We ran r2SCAN+rVV10 on BeGe<sub>4</sub>Te<sub>5</sub> in No. 156 and found that its density is 5.85 g/cm³, its formation energy with respect to competing phases is 56 meV atom⁻¹ and its cohesive energy of the solid is 3.34 eV per atom.

When MnFe<sub>14</sub>Ga in No. 65 is calculated with r2SCAN, the density is 7.87 g/cm³.

When BeAu<sub>2</sub>SiTe<sub>4</sub> in No. 82 is calculated with r2SCAN+rVV10, the density is 7.23 g/cm³, the formation energy with respect to competing phases is 83 meV atom⁻¹ and the cohesive energy of the solid is 3.39 eV per atom.

We ran a learned potential on amorphous Si18Ge17S65 and found that its density is 2.059 g/cm³, its atomic number density is 32.421 atoms/nm³ and its mean coordination number ⟨r⟩ is 2.675.

We ran r2SCAN+U on SrCu<sub>2</sub>O<sub>4</sub> in No. 128 and found that its density is 4.74 g/cm³ and its formation energy with respect to competing phases is 83 meV atom⁻¹.

When ZrP<sub>2</sub>S<sub>6</sub> in No. 12 is calculated with r2SCAN+rVV10, the density is 2.59 g/cm³, the formation energy with respect to competing phases is 99 meV atom⁻¹ and the cohesive energy of the solid is 4.20 eV per atom.

When amorphous In73Hf27 oxide is calculated with r2SCAN+rVV10 (remark: a learned potential made the glass), the density is 7.637 g/cm³, the Young modulus is 112.839 GPa, the mean cationic coordination number ⟨CN⟩ is 5.804, the mean bond length is 2.143 Å and the formation energy per atom is -2.354 eV per atom.

When Ru<sub>5</sub>Si<sub>3</sub> in No. 55 is calculated with r2SCAN, the density is 9.52 g/cm³, the formation energy with respect to competing phases is 38 meV atom⁻¹, the cohesive energy of the solid is 6.14 eV per atom and the density of states at the Fermi energy is 0.66 per eV per atom.

When LaMgGa in No. 189 is calculated with r2SCAN, the density is 5.03 g/cm³, the formation energy with respect to competing phases is -45 meV atom⁻¹, the cohesive energy of the solid is 3.38 eV per atom and the density of states at the Fermi energy is 0.15 per eV per atom.

We ran r2SCAN+rVV10 on TiTa<sub>2</sub>S<sub>6</sub> in No. 162 and found that its density is 5.72 g/cm³, its formation energy with respect to competing phases is 7 meV atom⁻¹, its cohesive energy of the solid is 5.76 eV per atom and its density of states at the Fermi energy is 0.42 per eV per atom.

When CoMnFeCrN<sub>4</sub> in No. 82 is calculated with r2SCAN, the density is 5.43 g/cm³, the formation energy with respect to competing phases is 74 meV atom⁻¹, the cohesive energy of the solid is 4.76 eV per atom and the density of states at the Fermi energy is 0.32 per eV per atom.

In experiments on VC (Fm-3m), the density is 5.77 g/cm³ (face-centred cubic) and the cohesive energy is 6.9 eV per atom (cubic, atomization energy from thermochemical data at 298 K). When rock-salt vanadium carbide in No. 225 is calculated with r2SCAN, the density is 5.87 g/cm³, the formation energy with respect to competing phases is 72 meV atom⁻¹, the cohesive energy of the solid is 6.68 eV per atom and the density of states at the Fermi energy is 0.54 per eV per atom.

We ran r2SCAN on MnAl<sub>12</sub> in No. 204 and found that its density is 3.03 g/cm³, its formation energy with respect to competing phases is 3 meV atom⁻¹, its cohesive energy of the solid is 3.63 eV per atom and its density of states at the Fermi energy is 0.29 per eV per atom.

We ran r2SCAN on rock-salt SnAs in Fm-3m and found that its density is 6.77 g/cm³, its cohesive energy of the solid is 3.11 eV per atom and its density of states at the Fermi energy is 0.307 per eV per atom.

We ran r2SCAN on Pd2HfO6 in C2/m and found that its density is 7.60 g/cm³, its formation energy with respect to competing phases is 56 meV atom⁻¹ and its cohesive energy of the solid is 5.02 eV per atom.

We ran r2SCAN on LaNbSi<sub>3</sub> in No. 194 and found that its density is 5.37 g/cm³, its formation energy with respect to competing phases is 7 meV atom⁻¹, its cohesive energy of the solid is 5.55 eV per atom and its density of states at the Fermi energy is 0.51 per eV per atom.

We ran r2SCAN on NaLuGe in No. 194 and found that its density is 6.88 g/cm³, its cohesive energy of the solid is 3.63 eV per atom and its density of states at the Fermi energy is 0.063 per eV per atom.

We ran r2SCAN on LiMgTi<sub>4</sub>V<sub>2</sub>N<sub>8</sub> in No. 21 and found that its density is 4.95 g/cm³, its formation energy with respect to competing phases is 34 meV atom⁻¹, its cohesive energy of the solid is 5.92 eV per atom and its density of states at the Fermi energy is 0.27 per eV per atom.

When NaSn8Ge22MoTe32 in Cm is calculated with r2SCAN+rVV10, the density is 6.11 g/cm³, the cohesive energy of the solid is 3.29 eV per atom and the density of states at the Fermi energy is 0.03 per eV per atom.

When Ta<sub>5</sub>C<sub>4</sub>N in No. 160 is calculated with r2SCAN, the density is 14.49 g/cm³, the formation energy with respect to competing phases is 40 meV atom⁻¹, the cohesive energy of the solid is 8.28 eV per atom and the density of states at the Fermi energy is 0.25 per eV per atom.

When amorphous Zr-Hf-Al-Ba-O (cation ratio Zr:Hf:Al:Ba = 72:14:7:7) is calculated with r2SCAN+rVV10 (remark: a learned potential made the glass), the density is 5.856 g/cm³, the Young modulus is 128.271 GPa, the mean cationic coordination number ⟨CN⟩ is 6.442, the mean bond length is 2.182 Å and the formation energy per atom is -3.634 eV per atom.

We ran r2SCAN on MgNiC2 in P4/nmm and found that its density is 4.326 g/cm³, its average nearest-neighbor distance is 1.731 Å, its unit-cell edge length a is 3.345 Å, its unit-cell parameter c is 7.344 Å and its mean distance between the magnesium site and the 5 closest atoms is 2.344 Å.

When MnIr<sub>2</sub>Be in No. 225 is calculated with r2SCAN, the density is 15.09 g/cm³, the formation energy with respect to competing phases is 62 meV atom⁻¹, the cohesive energy of the solid is 5.78 eV per atom and the density of states at the Fermi energy is 0.50 per eV per atom.

When SiAs2Se5 in P21/c is calculated with r2SCAN+rVV10, the density is 4.42 g/cm³, the formation energy with respect to competing phases is 9 meV atom⁻¹ and the cohesive energy of the solid is 3.32 eV per atom.

We ran r2SCAN+U on K<sub>2</sub>SrV<sub>4</sub>O<sub>12</sub> in No. 125 and found that its density is 2.94 g/cm³ and its formation energy with respect to competing phases is -3 meV atom⁻¹.

When Li<sub>2</sub>MgGeTe<sub>4</sub> in No. 82 is calculated with r2SCAN, the density is 4.09 g/cm³, the formation energy with respect to competing phases is 8 meV atom⁻¹ and the cohesive energy of the solid is 2.96 eV per atom.

We ran a learned potential on amorphous Si<sub>27</sub>La<sub>9.8</sub>Sr<sub>2.4</sub>O<sub>40.1</sub>N<sub>20.7</sub> and found that its density is 3.883 g/cm³, its atomic number density is 71.760 atoms/nm³ and its mean cationic coordination number is 4.953.

We ran r2SCAN on V<sub>12</sub>O<sub>19</sub> in No. 3 and found that its density is 4.52 g/cm³, its formation energy with respect to competing phases is 101 meV atom⁻¹, its cohesive energy of the solid is 6.11 eV per atom and its density of states at the Fermi energy is 0.35 per eV per atom.

Experimentally, ZnBr2 (R-3m) has a cohesive energy of 162.6 kcal/mol (CdCl2 type). Experimentally, ZnBr2 (I41/acd) has a density of 4201 kg/m³ (298 K). We ran r2SCAN+rVV10 on zinc bromide in No. 166 and found that its density is 4.99 g/cm³, its formation energy with respect to competing phases is 41 meV atom⁻¹ and its cohesive energy of the solid is 2.52 eV per atom.

We ran a learned potential on amorphous Si51La49 oxide and found that its density is 4.487 g/cm³, its atomic number density is 67.385 atoms/nm³ and its mean cationic coordination number is 5.614.

We ran r2SCAN+rVV10 on Ge<sub>3</sub>Se<sub>2</sub>S in No. 62 and found that its density is 4.94 g/cm³, its formation energy with respect to competing phases is 29 meV atom⁻¹ and its cohesive energy of the solid is 3.68 eV per atom.

When CuBi in No. 14 is calculated with optB86b-vdW, the density is 9.70 g/cm³ and the density of states at the Fermi energy is 0.33 per eV per atom.